With r2SCAN meta-GGA, we obtain for the (011) surface of Zr3TiBi2 (Immm, orthorhombic) (terminated by a half layer of Ti, with Bi beneath) a moment within spheres of topmost atoms (Ti) of 1.22 μB.
Calculations on the (111) surface of Cs2TaCl6 (Fm-3m, cubic) (Cs-terminated, with 3 Cl beneath) with r2SCAN+rVV10 yield a moment within spheres of topmost atoms (Ta) of 0.56 μB.
With r2SCAN meta-GGA, we obtain for the (001) surface of MnCoB3 (Cmcm, orthorhombic) (MnCoB3-terminated, with MnCoB3 beneath) a moment within spheres of topmost atoms (Mn) of 2.95 μB and a moment within spheres of topmost atoms (Co) of 1.16 μB.
With r2SCAN+rVV10, we obtain for the (001) surface of MnF5 (P21) (ending in half a plane of F over F, Mn, half a plane of F and F) (remark: The electron affinity lies outside the usual range, so it may be wrong) a moment within spheres of topmost atoms (Mn) of 1.65 μB.